First-principles data

tetragonal Sc8Co3Au3Cu2 [I4/mmm, no. 139] was studied in PET-OMat-S (machine-learned potential), where its volume of the unit cell (32 atoms) equals 561.8 Å³ and its volume per atom equals 17.55 Å³.

tetragonal RaAu2I6 [I4/mmm, no. 139] was studied in optB86b-vdW (remark: doubtful: the cell's symmetry or starting geometry may have kept it from a lower structure), where its cell volume V equals 677.1 Å³ and its number of atoms in the cell equals 18.

Within r2SCAN+rVV10, triclinic C20H12N2O2 [P-1, no. 2] is found to have a unit cell volume (Z = 1) of 330.8 Å³ and a volume per atom of 9.190 Å³.

Within r2SCAN+rVV10, PtSnTe [Pca21] is found to have a unit cell volume (12 atoms) of 276.7 Å³ and a volume per atom of 23.06 Å³.

Within SevenNet-l3i5 (machine-learned potential), orthorhombic HfGeTe4 [Cmc21, no. 36] is found to have a unit cell volume (24 atoms) of 763.0 Å³.

cubic lithium hexafluorotantalate [Fm-3m, no. 225] was studied in DFT (LDA), where its volume of the unit cell equals 451.3 Å³ and its number of formula units Z equals 4.

orthorhombic Sc3RhIr2Ge3 [Amm2, no. 38] was studied in SevenNet-l3i5 (machine-learned potential), where its cell volume equals 301.6 Å³ and its number of formula units Z equals 2.

Within DFT (r2SCAN), NbZr3O8 [I4/mmm] is found to have a conventional cell volume (24 atoms) of 259.4 Å³.

rhombohedral LiAg2InCl6 [R3, no. 146] was studied in DFT (r2SCAN), where its volume of the unit cell (hexagonal axes, Z = 3) equals 681.3 Å³ and its volume per atom equals 22.71 Å³.

Within PET-OMat-S (machine-learned potential), tetragonal Hf2TiCN2 [I4/mmm, no. 139] is found to have a unit cell volume of 136.0 Å³ and a number of atoms in the cell of 12.

Within PBE+U, tetragonal calcium tungstate [I41/a, no. 88] is found to have a volume of the conventional unit cell of 324.2 Å³ and a number of formula units Z of 4.

monoclinic Tl3Pm2TbTe6 [C2/m, no. 12] was studied in r2SCAN+rVV10, where its volume of the unit cell equals 840.2 Å³ and its number of atoms in the cell equals 24.